Computed values

* Sr6SeSTe4 (space group C2/m): PBE0 calculated lowest direct bandgap 3.321 eV